Calculated properties

## MgSnPAs (space group I2$_{1}$2$_{1}$2$_{1}$, No. 24)
PET-OMAD-S (machine-learned potential) results
cell volume V (Z = 4): 417.8 Å³

## Zr$_{4}$Pd$_{4}$SnGeSi$_{2}$ (space group Pm, No. 6)
r2SCAN0 results
cell volume V: 230.5 Å³
number of formula units Z: 1
volume per atom: 19.21 Å³

## NbCo2Al (space group P4/mmm)
DFT-PBEsol results
cell volume V (4 atoms): 49.79 Å³
volume per atom: 12.45 Å³

## Na6Pd2As (space group P-62m)
DFT (r2SCAN) results
cell volume V: 192.5 Å³
number of formula units Z: 1
volume per atom: 21.39 Å³

## Sr3MgO4 (space group Pm-3m)
DFT-PBEsol results
cell volume V (8 atoms): 123.3 Å³
volume per atom: 15.42 Å³

## hcp Mg (space group P63/mmc)
MEAM (force field) results
cell volume V (2 atoms): 46.35 Å³

## thorium niobium silicide (ThNbSi$_{3}$) (space group P6$_{3}$/mmc, No. 194)
DFT (r2SCAN) results
cell volume V (10 atoms): 188.8 Å³

## hafnium titanium tin oxide (HfTi$_{2}$SnO$_{8}$) (space group Imm2, No. 44)
DFT-PBE results
cell volume V (Z = 2): 280.7 Å³

## WC-type HfS (space group P$\bar{6}$m2, No. 187)
revPBE results
cell volume V: 35.06 Å³
number of atoms in the cell: 2

## Li$_{3}$MgNiO$_{2}$F$_{3}$ (space group I4mm, No. 107)
DFT (r2SCAN) results
cell volume V (20 atoms): 171.8 Å³

## CsKAg$_{4}$Te$_{2}$Se (space group C2/m, No. 12)
r2SCAN+rVV10 results
cell volume V (36 atoms): 1045 Å³

## Sr3GaO2 (space group Cmcm)
DFT (r2SCAN) results
cell volume V (24 atoms): 507.1 Å³

## Sn3P2 (space group R-3m)
rev-vdW-DF2 results
cell volume V (hexagonal axes): 360.6 Å³
number of formula units Z: 3

## V$_{7}$Ru$_{5}$ intermetallic (space group Cmmm, No. 65)
DFT-PBEsol results
cell volume V: 312.2 Å³
number of atoms in the cell: 24
volume per atom: 13.01 Å³

## cesium ruthenium arsenide (CsRuAs) (space group P4/nmm, No. 129)
DFT (r2SCAN) results
cell volume V (Z = 2): 165.9 Å³

## scandium zirconium nitride (Sc$_{2}$Zr$_{3}$N$_{4}$) (space group P$\bar{3}$m1, No. 164)
DFT (r2SCAN) results
cell volume V (9 atoms): 120.6 Å³